Within r2SCAN+rVV10, Pb$_3$Bi$_2$Te$_6$ in R$\bar{3}$m is found to have a conduction-band effective mass parallel to the ab plane of 0.31 m_0 and a c-axis electron effective mass of 0.97 m_0.